Calculated properties

| Crystal | Symmetry | Functional | Result |
|---|---|---|---|
| hexagonal Mn2RhN | P-6m2 | SevenNet-0 (machine-learned potential) | unit cell volume (Z = 1) 43.79 Å³; volume per atom 10.95 Å³ |
| monoclinic Ra2SrCaBr8 | C2/m | PBEsol | unit cell volume 837.7 Å³; number of formula units Z 2 |
| LuTaAs2 | P63/mmc | HSE06 | unit cell volume 158.3 Å³; number of formula units Z 2; volume per atom 19.79 Å³ |
| tetragonal NbSiSe | P4/nmm | optB88-vdW | unit cell volume 114.4 Å³; number of formula units Z 2; volume per atom 19.07 Å³ |